Within r2SCAN+rVV10 with HSE06 band edges, a tellurium monovacancy in BaYCuTe3 in Cmcm, #63 (8f (0, 0.36, 0.56)) (remark: further charges may be stable) is found to have a (+2/0) thermodynamic transition level above the valence band edge of 0.74 eV and a (+2/0) thermodynamic transition level below the conduction band edge of 0.43 eV.

Within HSE, a strontium-on-platinum antisite in Sr8PtSi2O14 in C2, #5 (remark: further charges may be stable) is found to have a (0/-1) thermodynamic transition level above the valence band edge of 0.85 eV, a (0/-1) thermodynamic transition level below the conduction band edge of 3.18 eV, a (-1/-2) thermodynamic transition level above the valence band edge of 1.25 eV and a (-1/-2) thermodynamic transition level below the conduction band edge of 2.78 eV.

P vacancy in MgSiAsP in Cc was studied in HSE (remark: further charges may be stable), where its (+3/+1) thermodynamic transition level above the valence band edge equals 0.24 eV, its (+3/+1) thermodynamic transition level below the conduction band edge equals 1.63 eV, its (+1/0) thermodynamic transition level above the valence band edge equals 0.93 eV, its (+1/0) thermodynamic transition level below the conduction band edge equals 0.93 eV, its (0/-1) thermodynamic transition level above the valence band edge equals 1.21 eV and its (0/-1) thermodynamic transition level below the conduction band edge equals 0.65 eV.

Within HSE, substitutional nitrogen on the sulfur site in Ca2SiS4 in Pnma, #62 (4c lattice site at (0.05, 0.25, 0.72) in reduced coordinates) is found to have a (+2/+1) thermodynamic transition level above the valence band edge of 0.35 eV, a (+2/+1) thermodynamic transition level below the conduction band edge of 3.90 eV, a (+1/0) thermodynamic transition level above the valence band edge of 0.63 eV, a (+1/0) thermodynamic transition level below the conduction band edge of 3.62 eV, a (0/-1) thermodynamic transition level above the valence band edge of 1.09 eV and a (0/-1) thermodynamic transition level below the conduction band edge of 3.16 eV.

Within HSE, an oxygen monovacancy in BiScO3 in R3c, #161 (remark: further charges may be stable) is found to have a (+2/0) thermodynamic transition level above the valence band edge of 2.67 eV, a (+2/0) thermodynamic transition level below the conduction band edge of 1.62 eV, a (0/-2) thermodynamic transition level above the valence band edge of 3.35 eV and a (0/-2) thermodynamic transition level below the conduction band edge of 0.94 eV.

A tellurium-on-aluminum antisite in Al2TeSe2 in I41md, #109 was studied in HSE, where its (-1/-3) thermodynamic transition level above the valence band edge equals 2.03 eV and its (-1/-3) thermodynamic transition level below the conduction band edge equals 1.26 eV.

Within r2SCAN with HSE06 band edges, In on Sr's site in Sr2InTaO6 in P21/c is found to have a (+1/-1) thermodynamic transition level above the valence band edge of 3.45 eV and a (+1/-1) thermodynamic transition level below the conduction band edge of 2.39 eV.

Within DD-RSH-CAM, substitutional fluorine on the oxygen site in witherite (BaCO3) in Pnma, #62 (8d: 0.08, 0.04, 0.82) is found to have a (+1/0) thermodynamic transition level above the valence band edge of 5.55 eV, a (+1/0) thermodynamic transition level below the conduction band edge of 3.55 eV, a (0/-1) thermodynamic transition level above the valence band edge of 5.70 eV and a (0/-1) thermodynamic transition level below the conduction band edge of 3.40 eV.

Within HSE, a germanium-on-magnesium antisite in CaIrO3-type MgGeO3 (remark: further charges may be stable) is found to have a (+2/0) thermodynamic transition level above the valence band edge of 2.86 eV and a (+2/0) thermodynamic transition level below the conduction band edge of 1.87 eV.

Substitutional aluminum on the tantalum site in B-Ta2O5 in C2/c, #15 was studied in r2SCAN with HSE06 band edges (remark: further charges may be stable), where its (0/-1) thermodynamic transition level above the valence band edge equals 0.90 eV, its (0/-1) thermodynamic transition level below the conduction band edge equals 3.80 eV, its (-1/-2) thermodynamic transition level above the valence band edge equals 1.25 eV and its (-1/-2) thermodynamic transition level below the conduction band edge equals 3.44 eV.

Within r2SCAN with HSE06 band edges, substitutional aluminum on the tin site in BeSnP2 in I-42d, #122 is found to have a (0/-1) thermodynamic transition level above the valence band edge of 0.04 eV and a (0/-1) thermodynamic transition level below the conduction band edge of 1.60 eV.

Substitutional lanthanum on the strontium site in SrZn2Sb2 in P-3m1, #164 was studied in r2SCAN+rVV10 with HSE06 band edges, where its (+1/0) thermodynamic transition level above the valence band edge equals 0.37 eV and its (+1/0) thermodynamic transition level below the conduction band edge equals 0.01 eV.

Within HSE, substitutional nitrogen on the oxygen site next to an yttrium monovacancy in cubic Y2O3 is found to have a (0/-3) thermodynamic transition level above the valence band edge of 3.25 eV and a (0/-3) thermodynamic transition level below the conduction band edge of 2.41 eV.

Within HSE, an oxygen monovacancy in Cd2(SO4)(OH)2 in C2/c, #15 (8f (0.18, 0.13, 0.8)) (remark: further charges may be stable) is found to have a (+2/0) thermodynamic transition level above the valence band edge of 2.29 eV and a (+2/0) thermodynamic transition level below the conduction band edge of 2.29 eV.

Substitutional sulfur on the fluorine site in rhombohedral AlF3 was studied in HSE (remark: further charges may be stable), where its (0/-1) thermodynamic transition level above the valence band edge equals 6.41 eV and its (0/-1) thermodynamic transition level below the conduction band edge equals 4.11 eV.

Substitutional nickel on the antimony site in orthorhombic BiSbSe3 was studied in r2SCAN+rVV10 with HSE06 band edges, where its (+1/0) thermodynamic transition level above the valence band edge equals 0.23 eV, its (+1/0) thermodynamic transition level below the conduction band edge equals 1.10 eV, its (0/-1) thermodynamic transition level above the valence band edge equals 0.31 eV and its (0/-1) thermodynamic transition level below the conduction band edge equals 1.03 eV.

Within HSE, substitutional selenium on the hafnium site in melt-quenched amorphous O0.6667Hf0.3333 (mean across sites) (remark: this method failed its lab check; a learned potential made the glass) is found to have a (+2/0) thermodynamic transition level above the valence band edge of 1.59 eV and a (+2/0) thermodynamic transition level below the conduction band edge of 4.07 eV.

Within HSE, substitutional lanthanum on the aluminum site next to interstitial copper in α-Al2O3 (remark: La_Al–Cu_i(+2) is lower with its parts further apart) is found to have a (+3/+2) thermodynamic transition level above the valence band edge of 0.94 eV, a (+3/+2) thermodynamic transition level below the conduction band edge of 7.17 eV, a (+2/+1) thermodynamic transition level above the valence band edge of 2.69 eV and a (+2/+1) thermodynamic transition level below the conduction band edge of 5.42 eV.

Within r2SCAN+rVV10 with HSE06 band edges, C on P's site in SrCaP2 in P-62m (site 4h at 1/3 2/3 0.31) is found to have a (+1/0) thermodynamic transition level above the valence band edge of 0.49 eV, a (+1/0) thermodynamic transition level below the conduction band edge of 0.64 eV, a (0/-1) thermodynamic transition level above the valence band edge of 0.97 eV and a (0/-1) thermodynamic transition level below the conduction band edge of 0.17 eV.

Within DD-RSH-CAM, S vacancy in ZnGa4As4S in R3m is found to have a (+2/0) thermodynamic transition level above the valence band edge of 0.23 eV and a (+2/0) thermodynamic transition level below the conduction band edge of 1.39 eV.

Within DD-RSH-CAM, F on O's site in Pb2O3 in R-3 is found to have a (+1/-1) thermodynamic transition level above the valence band edge of 2.14 eV and a (+1/-1) thermodynamic transition level below the conduction band edge of 0.69 eV.

Substitutional dysprosium on the magnesium site in MgGa4O7 in C2/c, #15 was studied in r2SCAN with HSE06 band edges (remark: 4f levels left out), where its (+1/0) thermodynamic transition level above the valence band edge equals 4.47 eV and its (+1/0) thermodynamic transition level below the conduction band edge equals 0.04 eV.

Interstitial F in HfSiO4 in I41/amd was studied in r2SCAN with HSE06 band edges (remark: further charges may be stable), where its (0/-1) thermodynamic transition level above the valence band edge equals 2.35 eV and its (0/-1) thermodynamic transition level below the conduction band edge equals 4.89 eV.

Substitutional carbon on the oxygen site next to substitutional zirconium on the silicon site in α-quartz SiO2 was studied in PBE0 (remark: C_O–Zr_Si(+2) may not be converged; the host may rearrange around C_O–Zr_Si(+1)), where its (+2/+1) thermodynamic transition level above the valence band edge equals 2.82 eV.

Within r2SCAN+rVV10 with HSE06 band edges, N on Se's site in Zn3Te2Se in Cc is found to have a (0/-1) thermodynamic transition level above the valence band edge of 0.06 eV and a (0/-1) thermodynamic transition level below the conduction band edge of 2.17 eV.

Within DD-RSH-CAM, an oxygen monovacancy in novgorodovaite (Ca2(C2O4)Cl2·2H2O) (4h site at (0, 0.19, 0.5)) is found to have a (+2/0) thermodynamic transition level above the valence band edge of 2.92 eV and a (+2/0) thermodynamic transition level below the conduction band edge of 4.73 eV.

Within r2SCAN+rVV10 with HSE06 band edges, a sodium-on-dysprosium antisite in NaDySe2 in R-3m, #166 (remark: further charges may be stable; 4f levels left out) is found to have a (-1/-2) thermodynamic transition level above the valence band edge of 0.62 eV and a (-1/-2) thermodynamic transition level below the conduction band edge of 1.99 eV.

Within HSE, a tellurium monovacancy in Zn3TeSe2 in Cc, #9 is found to have a (+2/0) thermodynamic transition level above the valence band edge of 1.16 eV and a (+2/0) thermodynamic transition level below the conduction band edge of 1.11 eV.

Within r2SCAN+rVV10 with HSE06 band edges, interstitial H in RbDyS2 in R-3m (remark: 4f levels left out) is found to have a (+1/-1) thermodynamic transition level above the valence band edge of 2.05 eV and a (+1/-1) thermodynamic transition level below the conduction band edge of 1.14 eV.

Within HSE, the cadmium self-interstitial in Cd2ZnO3 in Imm2, #44 (remark: further charges may be stable) is found to have a (+2/+1) thermodynamic transition level above the valence band edge of 1.22 eV, a (+2/+1) thermodynamic transition level below the conduction band edge of 0.04 eV, a (+1/0) thermodynamic transition level above the valence band edge of 1.25 eV and a (+1/0) thermodynamic transition level below the conduction band edge of 0.01 eV.

Within r2SCAN with HSE06 band edges, interstitial hydrogen in CaTiSiO5 in C2/c, #15 (remark: further charges may be stable) is found to have a (+1/0) thermodynamic transition level above the valence band edge of 3.89 eV and a (+1/0) thermodynamic transition level below the conduction band edge of 0.80 eV.

Within r2SCAN+rVV10 with HSE06 band edges, a sulfur monovacancy in ordered BaSe0.5S0.5 in R-3m, #166 (remark: further charges may be stable) is found to have a (+2/+1) thermodynamic transition level above the valence band edge of 1.53 eV, a (+2/+1) thermodynamic transition level below the conduction band edge of 1.37 eV, a (+1/0) thermodynamic transition level above the valence band edge of 2.81 eV and a (+1/0) thermodynamic transition level below the conduction band edge of 0.09 eV.